DFT results

Bi2O3 (bismuth trioxide) in Fd-3m, No. 227
functional: r²SCAN
unit cell volume: 1450 Å³
number of formula units Z: 16

CsGdTe3Zn in Cmcm, No. 63
functional: r2SCAN+rVV10
conventional cell volume (24 atoms): 867.6 Å³